Calculated properties

crystal & symmetry & system & theory & remark & result \\
\hline
RbMoCl$_{6}$ & Cm, No. 8 & - & HSE06 & - & size of the largest magnetic moment inside any molybdenum atomic sphere 0.69 μB \\
SrMg$_{2}$As$_{2}$ & P$\bar{3}$m1, No. 164 & valence-band holes & r2SCAN + SOC & - & thermopower at 900 K for a doping level of 1e+18 cm⁻³ 661 uV/K; thermopower at 900 K for a doping level of 1e+19 cm⁻³ 464 uV/K; thermopower at 900 K for a doping level of 1e+20 cm⁻³ 273 uV/K; thermopower at 900 K for a doping level of 1e+21 cm⁻³ 123 uV/K \\
Au$_{5}$Sn$_{7}$ & C2/m, No. 12 & - & r2SCAN & - & ε′(633 nm) -29; Im(ε) at 633 nm 24 \\
MgVAsO$_{2}$F$_{8}$ & Cm, No. 8 & in the unit cell of MgNbVO$_{2}$F$_{8}$ & r2SCAN+D3(BJ) & without LO-TO splitting & top zone-centre optical mode 1125 cm^-1 \\
Ba$_{2}$SrGa$_{2}$As$_{4}$ & C2/m, No. 12 & - & r2SCAN+rVV10 & - & zz component of the Ba electric-field-gradient tensor in its principal axis system -1.98 ×10²¹ V/m²; electric field gradient asymmetry η at the barium nucleus 0.27; Ba NQCC (absolute value) 11.3 MHz; highest pure quadrupole resonance frequency of barium 5.72 MHz; zz component of the Sr electric-field-gradient tensor in its principal axis system 7.24 ×10²¹ V/m²; electric field gradient asymmetry η at the strontium nucleus 0.01 \\
Nb$_{4}$Sn$_{2}$CN & P$\bar{3}$m1, No. 164 & - & r2SCAN & - & mean Bader charge on niobium atoms 1.25 e; mean Bader charge on tin atoms -0.67 e; mean Bader charge on carbon atoms -1.89 e; mean Bader charge on nitrogen atoms -1.76 e \\
dirubidium peroxide & Immm, No. 71 & valence-band holes & r2SCAN + SOC & - & thermopower at 600 K for a doping level of 1e+18 cm⁻³ 727 uV/K; thermopower at 600 K for a doping level of 1e+19 cm⁻³ 529 uV/K; thermopower at 600 K for a doping level of 1e+20 cm⁻³ 333 uV/K; thermopower at 600 K for a doping level of 1e+21 cm⁻³ 155 uV/K \\
stannic sulfite & P2$_{1}$/c, No. 14 & electron transport & HSE06 + SOC & - & thermopower at 600 K for a doping level of 1e+18 cm⁻³ -632 uV/K; thermopower at 600 K for a doping level of 1e+19 cm⁻³ -434 uV/K; thermopower at 600 K for a doping level of 1e+20 cm⁻³ -242 uV/K; thermopower at 600 K for a doping level of 1e+21 cm⁻³ -86 uV/K \\